Crystal  Symmetry  Theory  Result
Sc2InY2N5  C2/m  PET-OMAD-S (machine-learned potential)  cell volume V (Z = 2) 254.1 Å³
Pd2AgAs  Fm-3m  MACE-MPA-0 (machine-learned potential)  cell volume V 260.2 Å³; number of formula units Z 4